Simulation summary

Y4GeO8 (space group Pnma)
functional: DFT (r2SCAN)
closest Ge–O contact distance: 1.76 Å
closest Y–O contact distance: 2.18 Å

Y8InAl2 (space group Immm)
functional: DFT (r2SCAN)
closest Y–Al contact distance: 3.12 Å
Y–Y nearest-neighbor distance: 3.24 Å
closest Y–In contact distance: 3.35 Å